Computed values

PBEsol run on CoPd₃Pt₃ (R3m, rhombohedral), collinear AFM, moments changing sign from one (112̄0) plane to the next finished: density of states within about 0.4 eV of the Fermi level = 1.601 states/eV per atom, largest spin moment on one atom = 1.779 μB
r2SCAN+D3(BJ) run on TiSe₃ (titanium triselenide) (Cmcm, orthorhombic), at 1 GPa finished: lattice constant a = 5.269 Å, lattice constant b = 18.29 Å, lattice constant c = 3.534 Å, density = 5.556 g/cm³, mean distance to the nearest neighbour = 2.452 Å, mean distance from the Ti site to its 8 nearest neighbours = 2.656 Å
r2SCAN run on CdIn₂Se₄ (cadmium indium selenide) (I4̄2m, tetragonal) finished: band gap's slope at 300 K (by vibrations at a fixed lattice) = -0.49 meV/K, band gap's zero point shift (by vibrations at a fixed lattice) = -61 meV, band gap's shift at 300 K (by vibrations at a fixed lattice) = -176 meV
r2SCAN run on Pr₂Ti₂O₅S₂ (I4/mmm, tetragonal) (remark: 4f levels left out) finished: energy above hull = 0.0 meV/atom, density = 4.95 g/cm³
r2SCAN+rVV10 run on Sn₂BiTaO₆ (R3, rhombohedral), Sb-for-Sn substitution (site 2 of 2), 1 out of 8 finished: lattice constant a = 5.527 Å, lattice constant c = 19.68 Å, mean distance from the doped site to its 3 nearest neighbours = 2.022 Å, change in volume per atom = -1.700 %
r2SCAN run on ScHfTi₂Sb₂ (I4mm, tetragonal) finished: states at Fermi level with spin-orbit coupling = 0.47 per eV per atom
r2SCAN run on Ag₄HgGe₂S₇ (Cc, monoclinic) finished: strongest Raman line = 357 cm-1, strongest Raman line percent of area = 9, strongest Raman line efficiency = 1600 ×10⁻⁹ per cm per sr, total Raman efficiency = 17000 ×10⁻⁹ per cm per sr, mean electronic permittivity = 7.19
PBEsol run on ScBiO₃ (Cc, monoclinic), (001) in-plane biaxial strain of +3%, no out-of-plane cell relaxation finished: mean distance to the nearest neighbour = 2.120 Å, shortest distance from Bi to its first shell of neighbours = 2.174 Å, longest distance from Bi to its first shell of neighbours = 2.584 Å